DFT results

Ac2GaAlO6 [Fm-3m] was studied in DFT (r2SCAN), where its occupation n_6d per Ac atom equals 1.0, its occupied Ac 6d band centre relative to the VBM equals -2.34 eV, its occupation n_5f per Ac atom equals 0.4, its occupied Ac 5f band centre relative to the VBM equals -2.07 eV, its occupation n_2p per O atom equals 4.9 and its occupied O 2p band centre relative to the VBM equals -1.87 eV.
Within DFT (r2SCAN), Er2Ni2In [Cmmm] is found to have an occupation n_5d per Er atom of 2.2, an erbium 5d band centre (filled states only, Fermi level at zero) of -2.37 eV, an occupation n_3d per Ni atom of 8.9, a nickel 3d band centre (filled states only, Fermi level at zero) of -1.96 eV, an occupation n_5s per In atom of 1.2 and an indium 5s band centre (filled states only, Fermi level at zero) of -5.79 eV.
Within r²SCAN+rVV10, ZnSnBiSb [R3m] is found to have an occupation n_3d per Zn atom of 10, a zinc 3d band centre (filled states only, Fermi level at zero) of -7.40 eV, an occupation n_5s per Sn atom of 1.5, a tin 5s band centre (filled states only, Fermi level at zero) of -7.94 eV, an occupation n_5p per Sn atom of 2.4 and an occupation n_6s per Bi atom of 1.8.
Within DFT (r2SCAN), ScHfRh2 [P4/mmm] is found to have an occupation n_3d per Sc atom of 1.7, a scandium 3d band centre (filled states only, Fermi level at zero) of -2.81 eV, an occupation n_5d per Hf atom of 2.9, a hafnium 5d band centre (filled states only, Fermi level at zero) of -3.44 eV, an occupation n_4d per Rh atom of 8.4 and a rhodium 4d band centre (filled states only, Fermi level at zero) of -3.29 eV.
PdPt2Bi4 [C2/m] was studied in r²SCAN+rVV10, where its occupation n_6p per Bi atom equals 3.1 and its bismuth 6p band centre (filled states only, Fermi level at zero) equals -3.32 eV.
Within r²SCAN+rVV10, K3AgPu2S6 [C2/m] is found to have an occupation n_3p per K atom of 6.0, an occupied K 3p band centre relative to the VBM of -13.38 eV, an occupation n_4d per Ag atom of 9.9, an occupied Ag 4d band centre relative to the VBM of -2.78 eV, an occupation n_6d per Pu atom of 2.4 and an occupation n_5f per Pu atom of 5.0.
Within DFT (r2SCAN), CaBi2SnO6 [R3] is found to have an occupation n_5p per Sn atom of 0.9, an occupied Sn 5p band centre relative to the VBM of -3.81 eV, an occupation n_2p per O atom of 5.1 and an occupied O 2p band centre relative to the VBM of -2.25 eV.
BaPdPtSn2 [P4/nmm] was studied in DFT (r2SCAN), where its occupation n_5s per Sn atom equals 1.5, its tin 5s band centre (filled states only, Fermi level at zero) equals -7.45 eV, its occupation n_5p per Sn atom equals 2.9 and its tin 5p band centre (filled states only, Fermi level at zero) equals -2.84 eV.